* Ti8C3N4 (I4/mmm): r²SCAN magnetic moment 0.00 μB/formula unit
* 4H-BaCrO3 (P63/mmc): r²SCAN+U total spin moment 2.0 μB per formula unit
* monoclinic Hf5CrN6 (C2/m): LDA (remark: not the ground state) total spin moment 2.48 μB/formula unit
* cubic Co2MnSn (F-43m): r²SCAN net magnetic moment per formula unit 6.89 μB
* orthorhombic WVSi2 (Pmc21): LDA net moment 0.00 μB/formula unit
* tetragonal SrCo2As2 (I4/mmm): LDA (remark: other calculations of this phase find no net moment) total magnetic moment per formula unit 0.94 μB
* orthorhombic ZnGeN2 (Pmc21): r²SCAN net magnetic moment per formula unit 0.00 μB
* cubic NiV (Pm-3m): r²SCAN+rVV10 (remark: another spin order may be lower) total magnetic moment 2.39 μB/formula unit
* orthorhombic CoCu3 (Cmmm): PBE (remark: another spin order may be lower) total magnetic moment per formula unit 1.39 μB
* cubic double perovskite Sr2MgTeO6: r²SCAN total magnetic moment 0.00 μB per formula unit
* SrCo2(PO4)2 (P-1): r²SCAN+U net moment 0.00 μB per formula unit
* BiTeCl (P-3m1): r²SCAN+rVV10 total magnetic moment 0.00 μB per formula unit
* ThZrN2I2 (Pmmn): r²SCAN+rVV10 total spin moment per formula unit 0.00 μB
* Zn4AsTeSeI (I-4): SCAN magnetic moment 0.00 μB/formula unit
* cubic Ti2RuAl (Fm-3m): r²SCAN net moment 0.00 μB per formula unit
* tetragonal MoPd4Pt4 (I4/mmm): r²SCAN magnetic moment 0.00 μB/formula unit
* tetragonal MnAuAl4 (I422): PBE (remark: another spin order may be lower) total magnetic moment 2.11 μB/formula unit
* Fe2ZrGa2 (I4/mmm): PBEsol (remark: another spin order may be lower) net moment 4.05 μB/formula unit
* cubic SnGe4Si3 (P-43m): r²SCAN net moment per formula unit 0.00 μB
* hexagonal CrSnO2 (P63/mmc): TASK total spin moment 2.99 μB per formula unit
* trigonal LaHfNbO5 (P3): r²SCAN magnetic moment 0.00 μB/formula unit
* trigonal CuPtMo2S6 (P312): r²SCAN+rVV10 net magnetic moment 0.00 μB per formula unit
* colquiriite-type LiCaNiF6: PBE+U (remark: other calculations of this phase find no net moment) magnetic moment per formula unit 3.00 μB
* tetragonal PrRu2P2 (I4/mmm): LDA (remark: 4f moments left out) magnetic moment 0.00 μB per formula unit